crystal & space group & method & cell volume (Z = 2) [Å³] \\
\hline
Sc$_{15}$Os$_5$C$_{19}$ & P$\bar{1}$ & r²SCAN+rVV10 & 916.5 \\